Simulation summary

| compound | symmetry | case | functional | remark | result | lab value |
|---|---|---|---|---|---|---|
| YRb2KI6 | R-3 | - | DFT (PBEsol) | - | hole conductivity effective mass (directional harmonic mean) 0.840 m_e; arithmetic mean of the Voigt and Reuss shear moduli 3.02 GPa; isotropic Young's modulus in the Voigt–Reuss–Hill (VRH) scheme 8.22 GPa; single-crystal elastic constant C11 17.42 GPa; single-crystal elastic constant C12 10.22 GPa; single-crystal elastic constant C13 7.11 GPa | - |
| Ti4ZnC2As | P-6m2 | - | r2SCAN meta-GGA | - | intensity reflection coefficient at 450 nm 45 %; intensity reflection coefficient at 550 nm 46 %; intensity reflection coefficient at 633 nm 46 %; intensity reflection coefficient at 650 nm 46 % | - |
| Ba3Ni2O6 | I4/mmm | -2.4% biaxial strain in the (100) plane | HLE17 | - | electronic density of states near the Fermi level (within about 0.4 eV) 0.527 states/eV per atom; spin polarization near the Fermi level 29.04 %; maximum spin magnetic moment on a single atom 0.931 μ_B | - |
| CdV2O6 (cadmium metavanadate) | Amm2 | fixed ZnV2O6 cell | HSE06 hybrid DFT | - | nearest-neighbor distance averaged over all atoms 1.739 Å; average distance from the Cd site to its 5 nearest neighbors 2.115 Å | - |
| WTaSe4 | P-6m2 | - | r²SCAN+rVV10 | - | unscreened free-carrier plasma energy ħω_p 1.73 eV; unscreened plasma energy (minimum over polarisation directions) 0.64 eV; lowest plasmon frequency 21.44 eV; interband threshold energy Eib 1.08 eV; solar absorptance of an opaque sample 67 %; visible light transmission (VLT) through a 10 nm film 51 % | - |
| SnAuAs | C2 | - | HSE06 + spin-orbit coupling | - | undoped electrical conductivity normalised by relaxation time τ (third principal axis, 300 K) 0.039 ×10¹⁸ per Ω m s; undoped electrical conductivity normalised by relaxation time τ (third principal axis, 600 K) 0.43 ×10¹⁸ per Ω m s; undoped electrical conductivity normalised by relaxation time τ (third principal axis, 900 K) 1.4 ×10¹⁸ per Ω m s | - |
| MgLi4Ge | P-3m1 | - | r2SCAN meta-GGA | - | elastic shear modulus 22 GPa; E 53 GPa | - |
| ThCr2Si2-type Ni2LaAs2 | - | +1.5% isotropic strain within the (001) plane | r2SCAN meta-GGA | without LO-TO splitting | highest Γ-point phonon frequency 230 1/cm | - |
| Ga4Pt5Ca2 | Fmmm | - | r2SCAN meta-GGA | - | elastic shear modulus 52.9 GPa; E 138 GPa; lateral contraction ratio ν 0.31; ρ_calc 10.7 g/cm3; B 117 GPa; elastic anisotropy index Aᵁ 0.32 | - |
| Ga3InSb3As | Pmm2 | - | DFT (PBEsol) | - | lowest q = 0 optical phonon frequency ν_opt (minus sign if imaginary) 37.93 1/cm | - |
| Tl2Te3 (dithallium tritelluride) | Cc | at the r2SCAN+rVV10 geometry | r²SCANh | - | calculated energy gap 0.86 eV | Tl2Te3 (C2/c): band gap = 0.7 eV |
| Co2Pt | Cmcm | - | r2SCAN meta-GGA | - | EFG tensor eigenvalue Vzz for Co -1.14 ×10²¹ V/m²; EFG asymmetry parameter η at the Co site 0.65; modulus of the cobalt nuclear quadrupole coupling e²Qq/h 11.6 MHz; highest NQR transition frequency for Co 2.37 MHz | - |
| ordered Mg0.75Cd0.25Te | P-4m2 | - | r²SCAN's bands fitted to HSE06's (with spin-orbit coupling) | - | band gap used in the calculation (HSE06 with spin-orbit coupling) 2.50 eV | - |
| ScSbS | P4/nmm | +3% uniaxial strain along [001] | HSE12 | - | electronic density of states near the Fermi level (within about 0.2 eV) 0.049 states/eV per atom | - |
| FeTi4P6O24 | P-1 | - | r²SCAN+U | - | K/G 2.17; longitudinal sound velocity vL 7.82 km s⁻¹; shear sound velocity 4.18 km s⁻¹; Debye sound velocity vD 4.67 km s⁻¹; characteristic Debye temperature Θ 597 K; minimum lattice thermal conductivity 1.7 W m⁻¹ K⁻¹ | - |
| AlPt2Ba2 | R-3m | (11-20) facet, 6.5 Å slab | HISS | - | electron work function 2.30 eV | - |
| Bi3Sc5 | Pnma | - | r2SCAN meta-GGA | - | number of electrons per f.u. not assigned to any atom 0.26 | - |
| Cr4GaGeC2 | P-6m2 | - | r2SCAN meta-GGA | - | PDOS(EF) of chromium 3d orbitals per eV per atom of Cr 0.83; PDOS(EF) of gallium 4s orbitals per eV per atom of Ga 0.008; PDOS(EF) of gallium 4p orbitals per eV per atom of Ga 0.13; PDOS(EF) of germanium 4s orbitals per eV per atom of Ge 0.043; PDOS(EF) of germanium 4p orbitals per eV per atom of Ge 0.43; PDOS(EF) of carbon 2p orbitals per eV per atom of C 0.094 | - |
| Zr2MgCN2 | R3m | - | r2SCAN meta-GGA | - | total magnetic moment per atom 0.00 Bohr magnetons per atom | - |
| Ca2GeB2O7 | P-42_1m | - | r2SCAN meta-GGA | - | E above hull 0.0 meV/atom; cohesive energy per atom 6.14 eV/atom; ρ_calc 3.76 g/cm3 | - |
| Cd2GeSiP4 | I-4 | P vacancy, in the growth that favours it most | r²SCAN with HSE06 band edges | - | midgap formation energy 2.01 eV | - |
| V3Ca2O8 | P6_3 | - | r²SCAN+U | - | mean on-site force constant Φii of Ca 160 N/m; mean on-site force constant Φii of V 323 N/m; mean on-site force constant Φii of O 203 N/m | - |
| LaI2 (lanthanum diiodide) | I4/mmm | - | r²SCAN+rVV10 | - | colour parameter L* 44; CIE a* -1; CIELAB b* 1; chroma C* 1 | - |
| Rh3TaTi4 | P4/mmm | - | r2SCAN meta-GGA | - | PDOS(EF) of titanium 3d orbitals per eV per atom of Ti 1.06; PDOS(EF) of tantalum 5d orbitals per eV per atom of Ta 0.95; PDOS(EF) of rhodium 4d orbitals per eV per atom of Rh 0.59 | - |